Simulation summary

Compound & Space group & Method & Cell volume (8 atoms) [Å³] \\
\hline
B1-MoN & #225 & PBE & 81.38 \\